First-principles data

## ScNbN2 (P63/mmc), (10-12) surface
PBE results
surface energy σ: 2.29 J/m^2

## TaNbO5 (Pmn21, no. 31), (100) surface plane, 7.7 Å thick layer
PBE results
surface energy σ: 0.59 J/m^2

## CrB-type YbSi, (111) surface plane
r²SCAN+rVV10 results
surface energy σ: 1.15 J/m^2

## CsNi4Ga2Se2 (P4/mmm), (001) surface, no spin
PBE results
surface energy σ: 0.21 J/m^2

## Ni2GeSi (P21), (100) surface, 9.2 Å film
r2SCAN results
remark: doubtful: it includes the strain energy of another functional's geometry
surface energy σ: 0.59 J/m^2

## NaCl-type HfC, (001) surface plane, 13.9 Å thick layer
SevenNet-0 (machine-learned potential) results
surface energy σ: 1.71 J/m^2
measured: HfC (phase not stated): mean surface energy = 1.825 J/m² (1773 K, multiphase equilibrium)

## AlVC2 (R3m), (11-20) surface, 8.1 Å film
PBE results
remark: doubtful: it includes the strain energy of another functional's geometry
surface energy σ: 2.01 J/m^2

## Ru2Al3 (I4/mmm, no. 139), (001) surface plane, 21.4 Å thick layer
MACE-MPA-0 (machine-learned potential) results
surface energy σ: 1.45 J/m^2

## SrPdZnSi2 (I-4m2, no. 119), (100) surface plane, 4.3 Å thick layer
LDA results
remark: doubtful: it includes the strain energy of another functional's geometry
surface energy σ: 1.16 J/m^2

## antifluorite Mg2Sn (Fm-3m, no. 225), (110) surface plane, 11.9 Å thick layer
r2SCAN results
surface energy σ: 0.69 J/m^2

## HfZrTi2O8 (I-4m2, no. 119), (100) surface plane, 3.4 Å thick layer
r2SCAN results
remark: doubtful: it includes the strain energy of another functional's geometry
surface energy σ: 0.96 J/m^2

## KPa2As3 (P-3m1), (0001) surface, another cut
PBE results
surface energy σ: 0.64 J/m^2

## Sc4AlN5 (C2/m, no. 12), (100) surface plane, 13.5 Å thick layer
PET-OMAD-S (machine-learned potential) results
surface energy σ: 3.42 J/m^2

## VW2Ge2Si4 (Fmmm), (010) surface, 15.9 Å film
PBE results
surface energy σ: 1.94 J/m^2

## Ba2IrPt2 (Cmce, no. 64), (010) surface plane
r2SCAN results
surface energy σ: 0.56 J/m^2

## CrSi (P213, no. 198), (001) surface plane, 9.1 Å thick layer
r2SCAN results
remark: doubtful: it includes the strain energy of another functional's geometry
surface energy σ: 2.28 J/m^2

## HgSe (P3221, no. 154), (10-10) surface plane, 12.4 Å thick layer
PBE results
surface energy σ: 0.15 J/m^2

## MnTe2 (Pa-3), (001) surface, 9.6 Å film
PBE results
surface energy σ: 0.32 J/m^2

## RuCuAl4 (R-3m, no. 166), (11-20) surface plane, 6.1 Å thick layer
PBEsol results
surface energy σ: 1.53 J/m^2

## LiGaSi2N4 (Pm, no. 6), (100) surface plane
r2SCAN results
remark: may be polar
surface energy σ: 1.98 J/m^2

## BaRhIrSb2 (I-4m2, no. 119), (001) surface plane
r²SCAN+rVV10 results
surface energy σ: 0.69 J/m^2

## WSiGe (Cmmm, no. 65), (010) surface plane, 8.0 Å thick layer
LDA results
surface energy σ: 2.11 J/m^2

## CaPtSi (P213, no. 198), (201) surface plane
r2SCAN results
surface energy σ: 1.23 J/m^2

## HfTiO4 (C2/m, no. 12), (100) surface plane, 10.0 Å thick layer
PBE results
remark: doubtful: it includes the strain energy of another functional's geometry
surface energy σ: 1.13 J/m^2

## BaY2In3 (P4/mmm, no. 123), (001) surface plane, different surface termination
PBE results
surface energy σ: 0.70 J/m^2

## Mg3Sc (Pm-3m, no. 221), (111) surface plane, 7.8 Å thick layer
PBE results
surface energy σ: 0.98 J/m^2

## TiMoC (P3m1, no. 156), (11-20) surface plane, 7.5 Å thick layer
PET-OMat-S (machine-learned potential) results
surface energy σ: 2.99 J/m^2

## NiP (Pbca, no. 61), (001) surface plane, 8.9 Å thick layer
MACE-MPA-0 (machine-learned potential) results
surface energy σ: 1.25 J/m^2

## BH2 (I41), (121) surface
r²SCAN+rVV10 results
remark: may be polar
surface energy σ: 0.35 J/m^2

## CoCuSi2 (Pmn21, no. 31), (010) surface plane, 15.6 Å thick layer
PBE results
surface energy σ: 1.69 J/m^2

## WC-type ZrSe (P-6m2, no. 187), (10-11) surface plane
r2SCAN results
surface energy σ: 1.41 J/m^2

## TiSiO4 (Cmmm, no. 65), (010) surface plane, 12.7 Å thick layer
SevenNet-0 (machine-learned potential) results
surface energy σ: 0.78 J/m^2